[r2SCAN meta-GGA] HfF4 (I41/amd): field gradient Vzz (Hf) = 16.0 ×10²¹ V/m², field gradient's asymmetry (Hf) = 0.00, quadrupole coupling size (Hf) = 1304 MHz, highest NQR line (Hf) = 279 MHz, field gradient Vzz (F) = 6.95 ×10²¹ V/m², field gradient's asymmetry (F) = 0.12
[r2SCAN meta-GGA] Zn₃AuRh₂ (Cmmm): field gradient Vzz (Rh) = 1.53 ×10²¹ V/m², field gradient's asymmetry (Rh) = 0.46
[r2SCAN meta-GGA] SrAu2GaSn (I-4m2): field gradient Vzz (Sr) = 4.60 ×10²¹ V/m², field gradient's asymmetry (Sr) = 0.00, quadrupole coupling size (Sr) = 33.9 MHz, highest NQR line (Sr) = 5.65 MHz, field gradient Vzz (Ga) = -3.44 ×10²¹ V/m², field gradient's asymmetry (Ga) = 0.00
[r2SCAN+U] VNb₂O₆ (P4₂/mnm): field gradient Vzz (Nb) = -1.78 ×10²¹ V/m², field gradient's asymmetry (Nb) = 0.34, quadrupole coupling size (Nb) = 13.8 MHz, highest NQR line (Nb) = 2.27 MHz, field gradient Vzz (V) = -0.60 ×10²¹ V/m², field gradient's asymmetry (V) = 0.72
[r2SCAN meta-GGA] Sc2Pd5Zn (Pbam): field gradient Vzz (Sc) = -0.42 ×10²¹ V/m², field gradient's asymmetry (Sc) = 0.52, quadrupole coupling size (Sc) = 2.24 MHz, highest NQR line (Sc) = 0.467 MHz, field gradient Vzz (Zn) = 2.52 ×10²¹ V/m², field gradient's asymmetry (Zn) = 0.05
[r2SCAN+rVV10] YbFrS₂ (R3̄m): field gradient Vzz (Fr) = -45.6 ×10²¹ V/m², field gradient's asymmetry (Fr) = 0.00, field gradient Vzz (S) = 1.87 ×10²¹ V/m², field gradient's asymmetry (S) = 0.09, quadrupole coupling size (S) = 3.13 MHz, highest NQR line (S) = 1.57 MHz
[r2SCAN meta-GGA] Ga₆Ni₆Hf (Immm): field gradient Vzz (Hf) = -12.0 ×10²¹ V/m², field gradient's asymmetry (Hf) = 0.21, quadrupole coupling size (Hf) = 977 MHz, highest NQR line (Hf) = 209 MHz
[r2SCAN meta-GGA] Rh₃LiSi₂ (P3̄m1): field gradient Vzz (Li) = -0.03 ×10²¹ V/m², field gradient Vzz (Si) = 1.42 ×10²¹ V/m², field gradient's asymmetry (Si) = 0.00
[r2SCAN meta-GGA] CuPt₃Y₂Ge₄ (P4̄m2): field gradient Vzz (Y) = 3.60 ×10²¹ V/m², field gradient's asymmetry (Y) = 0.23, field gradient Vzz (Cu) = 0.13 ×10²¹ V/m², field gradient's asymmetry (Cu) = 0.00, quadrupole coupling size (Cu) = 0.676 MHz, highest NQR line (Cu) = 0.338 MHz
[r2SCAN meta-GGA] RhCuCaF₆ (P4₂nm): field gradient Vzz (Ca) = 2.24 ×10²¹ V/m², field gradient's asymmetry (Ca) = 0.08, quadrupole coupling size (Ca) = 2.21 MHz, highest NQR line (Ca) = 0.473 MHz, field gradient Vzz (Cu) = 1.02 ×10²¹ V/m², field gradient's asymmetry (Cu) = 0.87
[r2SCAN meta-GGA] Zn₁₀Mg₂Ca (Fmmm): field gradient Vzz (Ca) = 0.86 ×10²¹ V/m², field gradient's asymmetry (Ca) = 0.01, quadrupole coupling size (Ca) = 0.853 MHz, highest NQR line (Ca) = 0.183 MHz, field gradient Vzz (Mg) = 0.61 ×10²¹ V/m², field gradient's asymmetry (Mg) = 0.78
[r2SCAN meta-GGA] Zn₂HfSc (P4/mmm): field gradient Vzz (Sc) = 1.66 ×10²¹ V/m², field gradient's asymmetry (Sc) = 0.00, quadrupole coupling size (Sc) = 8.82 MHz, highest NQR line (Sc) = 1.89 MHz, field gradient Vzz (Hf) = -9.66 ×10²¹ V/m², field gradient's asymmetry (Hf) = 0.00
[r2SCAN+U+rVV10] ZrMnBr₆ (P3̄1c): field gradient Vzz (Mn) = 0.062 ×10²¹ V/m², field gradient's asymmetry (Mn) = 0.00, quadrupole coupling size (Mn) = 0.493 MHz, highest NQR line (Mn) = 0.148 MHz, field gradient Vzz (Zr) = -0.189 ×10²¹ V/m², field gradient's asymmetry (Zr) = 0.00
[r2SCAN meta-GGA] CsRu(PO4)2 (P-3): field gradient Vzz (Cs) = 6.21 ×10²¹ V/m², field gradient's asymmetry (Cs) = 0.02, quadrupole coupling size (Cs) = 0.515 MHz, highest NQR line (Cs) = 0.110 MHz, field gradient Vzz (Ru) = -1.21 ×10²¹ V/m², field gradient's asymmetry (Ru) = 0.56
[r2SCAN+rVV10] AlLiS₃O₆Cl₄ (Pnma): field gradient Vzz (Li) = -0.039 ×10²¹ V/m², field gradient's asymmetry (Li) = 0.50, quadrupole coupling size (Li) = 0.037 MHz, highest NQR line (Li) = 0.020 MHz, field gradient Vzz (Al) = 0.44 ×10²¹ V/m², field gradient's asymmetry (Al) = 0.40
[r2SCAN meta-GGA] GaRhSc (P6̄2m): field gradient Vzz (Sc) = -0.87 ×10²¹ V/m², field gradient's asymmetry (Sc) = 0.98, quadrupole coupling size (Sc) = 4.62 MHz, highest NQR line (Sc) = 0.887 MHz, field gradient Vzz (Ga) = -1.86 ×10²¹ V/m², field gradient's asymmetry (Ga) = 0.75
[r2SCAN+U] NiSnB₂O₆ (R3̄): field gradient Vzz (B) = 2.79 ×10²¹ V/m², field gradient's asymmetry (B) = 0.00, quadrupole coupling size (B) = 2.74 MHz, highest NQR line (B) = 1.37 MHz, field gradient Vzz (O) = -8.92 ×10²¹ V/m², field gradient's asymmetry (O) = 0.48
[r2SCAN meta-GGA] KTl2YF6 (P21/c): field gradient Vzz (Y) = -2.27 ×10²¹ V/m², field gradient's asymmetry (Y) = 0.65
[r2SCAN meta-GGA] Ti2Pd3Au2 (C2/m): field gradient Vzz (Ti) = 0.94 ×10²¹ V/m², field gradient's asymmetry (Ti) = 1, quadrupole coupling size (Ti) = 5.62 MHz, highest NQR line (Ti) = 1.08 MHz
[r2SCAN meta-GGA] ScPt7P2 (I4/mmm): field gradient Vzz (Sc) = -0.05 ×10²¹ V/m², field gradient's asymmetry (Sc) = 0.00, quadrupole coupling size (Sc) = 0.244 MHz, highest NQR line (Sc) = 0.052 MHz, field gradient Vzz (P) = 0.58 ×10²¹ V/m², field gradient's asymmetry (P) = 0.00
[r2SCAN meta-GGA] ZnAu₃Mg₂Y₃ (Amm2): field gradient Vzz (Mg) = 0.35 ×10²¹ V/m², field gradient's asymmetry (Mg) = 0.52, quadrupole coupling size (Mg) = 1.67 MHz, highest NQR line (Mg) = 0.478 MHz, field gradient Vzz (Zn) = 0.53 ×10²¹ V/m², field gradient's asymmetry (Zn) = 0.02
[r2SCAN meta-GGA] Pd₆ScLa (P4/mmm): field gradient Vzz (La) = -1.84 ×10²¹ V/m², field gradient's asymmetry (La) = 0.00, quadrupole coupling size (La) = 9.16 MHz, highest NQR line (La) = 1.96 MHz, field gradient Vzz (Sc) = -0.14 ×10²¹ V/m², field gradient's asymmetry (Sc) = 0.00
[r2SCAN+rVV10] HgRbSbCl₆ (P312): field gradient Vzz (Rb) = -0.77 ×10²¹ V/m², field gradient's asymmetry (Rb) = 0.00, quadrupole coupling size (Rb) = 2.48 MHz, highest NQR line (Rb) = 1.24 MHz, field gradient Vzz (Sb) = 0.067 ×10²¹ V/m², field gradient's asymmetry (Sb) = 0.00
[r2SCAN meta-GGA] Ti6CrIr5 (Cmmm): field gradient Vzz (Cr) = 2.84 ×10²¹ V/m², field gradient's asymmetry (Cr) = 0.10, quadrupole coupling size (Cr) = 10.3 MHz, highest NQR line (Cr) = 5.16 MHz